{"formula": "Au3Zn in which Ag and Bi respectively replace 10 of 24 Au and 1 of 8 Zn atoms", "xc": "r²SCAN", "remark": "it fails the test of stability", "volume change on formation from the elements [%]": -0.39, "formation enthalpy [eV/atom]": -0.0942, "E_hull (compound itself excluded from the hull) [eV/atom]": 0.0199}
{"formula": "Ni5Al3 with Ga substituted for 4 of the 9 Al atoms", "xc": "r²SCAN", "volume change on formation from the elements [%]": -12.94, "formation enthalpy [eV/atom]": -0.4780, "E_hull (compound itself excluded from the hull) [eV/atom]": -0.0078}
{"formula": "Co2Al9", "xc": "r²SCAN", "volume change on formation from the elements [%]": -1.75, "formation enthalpy [kJ/mol]": -307, "E_hull (compound itself excluded from the hull) [kJ/mol]": -25, "Young's modulus of elasticity [GPa]": 203, "B [GPa]": 116, "polycrystalline shear modulus [GPa]": 84}
{"formula": "NiSb2 with Pd substituted for 4 of the 8 Ni atoms", "xc": "r²SCAN", "volume change on formation from the elements [%]": -11.0, "formation enthalpy [eV/atom]": -0.272, "E_hull (compound itself excluded from the hull) [eV/atom]": 0.00033}
{"formula": "Cu6Sn5 with Pt on 2 of 12 Cu sites and Pb on 2 of 10 Sn sites", "xc": "r²SCAN", "volume change on formation from the elements [%]": -5.56, "formation enthalpy [eV/atom]": -0.121, "E_hull (compound itself excluded from the hull) [eV/atom]": 0.039}
{"formula": "CuAl in which Pt and Pb respectively replace 2 of 10 Cu and 4 of 10 Al atoms", "xc": "r²SCAN", "remark": "it fails the test of stability", "volume change on formation from the elements [%]": 0.62, "formation enthalpy [eV/atom]": -0.1774, "E_hull (compound itself excluded from the hull) [eV/atom]": 0.2104}
{"formula": "Cu6Sn5 with Au substituted for 6 of the 12 Cu atoms", "xc": "r²SCAN", "volume change on formation from the elements [%]": -2.25, "formation enthalpy [eV/atom]": -0.1015, "E_hull (compound itself excluded from the hull) [eV/atom]": 0.027}
{"formula": "AuSn", "xc": "r²SCAN", "volume change on formation from the elements [%]": 2.07, "formation enthalpy [kJ/mol]": -37.20, "E_hull (compound itself excluded from the hull) [kJ/mol]": -12.40}
{"formula": "Ni3Sn2 with Zn substituted for 2 of the 8 Sn atoms", "xc": "r²SCAN", "volume change on formation from the elements [%]": -11.0, "formation enthalpy [eV/atom]": -0.223, "E_hull (compound itself excluded from the hull) [eV/atom]": 0.028}
{"formula": "Fe3Ga4 crystal", "xc": "r²SCAN", "volume change on formation from the elements [%]": -14.2, "formation enthalpy [kJ/mol]": -73.5, "E_hull (compound itself excluded from the hull) [kJ/mol]": 1.54, "Young's modulus of elasticity [GPa]": 157, "B [GPa]": 118, "polycrystalline shear modulus [GPa]": 62}
{"formula": "PtIn2 with Zn on 1 of 7 Pt sites and Pb on 1 of 14 In sites", "xc": "r²SCAN", "volume change on formation from the elements [%]": -2.36, "formation enthalpy [eV/atom]": -0.500, "E_hull (compound itself excluded from the hull) [eV/atom]": 0.021}
{"formula": "Ni13In9 in which Fe and Al respectively replace 6 of 13 Ni and 4 of 9 In atoms", "xc": "r²SCAN", "remark": "it fails the test of stability", "volume change on formation from the elements [%]": -9.46, "formation enthalpy [eV/atom]": -0.1575, "E_hull (compound itself excluded from the hull) [eV/atom]": 0.1658}
{"formula": "Pd2In crystal", "xc": "r²SCAN", "volume change on formation from the elements [%]": -11.69, "formation enthalpy [kJ/mol]": -166.74, "E_hull (compound itself excluded from the hull) [kJ/mol]": -3.78, "Young's modulus of elasticity [GPa]": 103.900, "B [GPa]": 145.9, "polycrystalline shear modulus [GPa]": 37.6}
{"formula": "CoGa crystal", "xc": "r²SCAN", "volume change on formation from the elements [%]": -22.3, "formation enthalpy [kJ/mol]": -35.4, "E_hull (compound itself excluded from the hull) [kJ/mol]": -10.4}
{"formula": "Cu9Al4 with Au on 18 of 36 Cu sites", "xc": "r²SCAN", "volume change on formation from the elements [%]": -3.08, "formation enthalpy [eV/atom]": -0.291, "E_hull (compound itself excluded from the hull) [eV/atom]": -0.020}
{"formula": "CuGa2 with Sb substituted for 3 of the 14 Ga atoms", "xc": "r²SCAN", "remark": "it fails the test of stability", "volume change on formation from the elements [%]": -6.65, "formation enthalpy [eV/atom]": 0.0173, "E_hull (compound itself excluded from the hull) [eV/atom]": 0.16}